First-principles data

| formula | symmetry | functional | result |
|---|---|---|---|
| C4H12AgN2O6 | C2/c | vdW-DF-C09 | volume of the unit cell (Z = 4) 808.9 Å³; volume per atom 8.089 Å³ |
| WMo5 | C2/m | SevenNet-0 (machine-learned potential) | volume of the unit cell 192.1 Å³; number of formula units Z 2 |
| SrHf2Pt2 | I4/mmm | PBEsol | volume of the unit cell (Z = 2) 228.4 Å³ |
| Ba4FeO5 | P1 | r2SCAN+U | volume of the unit cell (Z = 1) 209.8 Å³ |